We ran r²SCAN+rVV10 on C20H15AuN2Sn (C2/c) and found that its 11 component of the elastic stiffness tensor in Voigt notation is 14.9 GPa, its 12 component of the elastic stiffness tensor in Voigt notation is 11.4 GPa, its 13 component of the elastic stiffness tensor in Voigt notation is 12.7 GPa, its 22 component of the elastic stiffness tensor in Voigt notation is 20.2 GPa, its 23 component of the elastic stiffness tensor in Voigt notation is 8.9 GPa and its 33 component of the elastic stiffness tensor in Voigt notation is 50.2 GPa. We ran r²SCAN+U on Nb3V(PO4)6 (P1) and found that its 24 component of the elastic stiffness tensor in Voigt notation is 7.0 GPa, its 25 component of the elastic stiffness tensor in Voigt notation is -3.4 GPa, its 26 component of the elastic stiffness tensor in Voigt notation is -0.7 GPa, its 34 component of the elastic stiffness tensor in Voigt notation is -0.6 GPa, its 35 component of the elastic stiffness tensor in Voigt notation is -1.4 GPa and its 36 component of the elastic stiffness tensor in Voigt notation is 0.8 GPa. We ran DFT-r2SCAN on tetragonal Ti$_4$NbBi$_4$ (I4/m, no. 87) and found that its 16 component of the elastic stiffness tensor in Voigt notation is -8.5 GPa. We ran r²SCAN+U+rVV10 on trigonal MnCr$_2$O$_8$ (P-3, no. 147) and found that its 11 component of the elastic stiffness tensor in Voigt notation is 89.6 GPa, its 12 component of the elastic stiffness tensor in Voigt notation is -8.5 GPa, its 13 component of the elastic stiffness tensor in Voigt notation is 20.6 GPa, its 33 component of the elastic stiffness tensor in Voigt notation is 39.6 GPa, its 44 component of the elastic stiffness tensor in Voigt notation is 25.6 GPa and its 14 component of the elastic stiffness tensor in Voigt notation is -9.2 GPa. We ran r²SCAN+rVV10 on monoclinic C$_3$H$_5$KO$_4$ (P2$_1$/c, no. 14) and found that its 46 component of the elastic stiffness tensor in Voigt notation is 0.4 GPa. When monoclinic C$_{15}$H$_{15}$FN$_2$OS (Cc, no. 9) is calculated with r²SCAN+rVV10, the 44 component of the elastic stiffness tensor in Voigt notation is 11.7 GPa, the 55 component of the elastic stiffness tensor in Voigt notation is 1.2 GPa, the 66 component of the elastic stiffness tensor in Voigt notation is 1.3 GPa, the 15 component of the elastic stiffness tensor in Voigt notation is 1.3 GPa, the 25 component of the elastic stiffness tensor in Voigt notation is -0.4 GPa and the 35 component of the elastic stiffness tensor in Voigt notation is -3.7 GPa. We ran DFT-r2SCAN on tetragonal Sc$_2$NiZn (P4/mmm, no. 123) and found that its 11 component of the elastic stiffness tensor in Voigt notation is 153 GPa, its 12 component of the elastic stiffness tensor in Voigt notation is 70.4 GPa, its 13 component of the elastic stiffness tensor in Voigt notation is 71.5 GPa, its 33 component of the elastic stiffness tensor in Voigt notation is 137 GPa, its 44 component of the elastic stiffness tensor in Voigt notation is 56.0 GPa and its 66 component of the elastic stiffness tensor in Voigt notation is 56.8 GPa. We ran r²SCAN+rVV10 on Mg3Te2Se (Cc) and found that its 44 component of the elastic stiffness tensor in Voigt notation is 12.5 GPa, its 55 component of the elastic stiffness tensor in Voigt notation is 12.4 GPa, its 66 component of the elastic stiffness tensor in Voigt notation is 16.7 GPa, its 15 component of the elastic stiffness tensor in Voigt notation is 6.1 GPa, its 25 component of the elastic stiffness tensor in Voigt notation is -5.9 GPa and its 35 component of the elastic stiffness tensor in Voigt notation is 0.0 GPa. We ran DFT-r2SCAN on Sc4Ir2PtZn (R-3m) and found that its 11 component of the elastic stiffness tensor in Voigt notation is 230 GPa, its 12 component of the elastic stiffness tensor in Voigt notation is 108 GPa, its 13 component of the elastic stiffness tensor in Voigt notation is 98.1 GPa, its 33 component of the elastic stiffness tensor in Voigt notation is 240 GPa, its 44 component of the elastic stiffness tensor in Voigt notation is 53.3 GPa and its 14 component of the elastic stiffness tensor in Voigt notation is -12.9 GPa. We ran DFT-r2SCAN on BaLaZn10 (Pmmm) and found that its 44 component of the elastic stiffness tensor in Voigt notation is 20.4 GPa, its 55 component of the elastic stiffness tensor in Voigt notation is 44.4 GPa and its 66 component of the elastic stiffness tensor in Voigt notation is 46.0 GPa. When orthorhombic ScCoGe (Pnma, no. 62) is calculated with DFT-r2SCAN, the 44 component of the elastic stiffness tensor in Voigt notation is 90.3 GPa, the 55 component of the elastic stiffness tensor in Voigt notation is 83.6 GPa and the 66 component of the elastic stiffness tensor in Voigt notation is 80.3 GPa. We ran DFT-r2SCAN on CaMg2Ge2 (I4/mmm) and found that its 11 component of the elastic stiffness tensor in Voigt notation is 109 GPa, its 12 component of the elastic stiffness tensor in Voigt notation is 15.3 GPa, its 13 component of the elastic stiffness tensor in Voigt notation is 29.4 GPa, its 33 component of the elastic stiffness tensor in Voigt notation is 118 GPa, its 44 component of the elastic stiffness tensor in Voigt notation is 22.7 GPa and its 66 component of the elastic stiffness tensor in Voigt notation is 23.5 GPa. When Al(SO4)F (C2/c) is calculated with DFT-r2SCAN, the 11 component of the elastic stiffness tensor in Voigt notation is 122 GPa, the 12 component of the elastic stiffness tensor in Voigt notation is 82.6 GPa, the 13 component of the elastic stiffness tensor in Voigt notation is 49.7 GPa, the 22 component of the elastic stiffness tensor in Voigt notation is 157 GPa, the 23 component of the elastic stiffness tensor in Voigt notation is 46.4 GPa and the 33 component of the elastic stiffness tensor in Voigt notation is 205 GPa. We ran r²SCAN+U on monoclinic ZnMnGe$_2$O$_6$ (C2/c, no. 15) and found that its 44 component of the elastic stiffness tensor in Voigt notation is 55.3 GPa, its 55 component of the elastic stiffness tensor in Voigt notation is 27.0 GPa, its 66 component of the elastic stiffness tensor in Voigt notation is 43.4 GPa, its 15 component of the elastic stiffness tensor in Voigt notation is 14.0 GPa, its 25 component of the elastic stiffness tensor in Voigt notation is 24.5 GPa and its 35 component of the elastic stiffness tensor in Voigt notation is 29.3 GPa. We ran DFT-r2SCAN on SrCu3Sn4O12 (Im-3) and found that its 11 component of the elastic stiffness tensor in Voigt notation is 354 GPa, its 12 component of the elastic stiffness tensor in Voigt notation is 121 GPa and its 44 component of the elastic stiffness tensor in Voigt notation is 87.4 GPa. We ran DFT-r2SCAN on monoclinic P$_2$Se$_2$O$_9$ (Cc, no. 9) and found that its 46 component of the elastic stiffness tensor in Voigt notation is 4.9 GPa.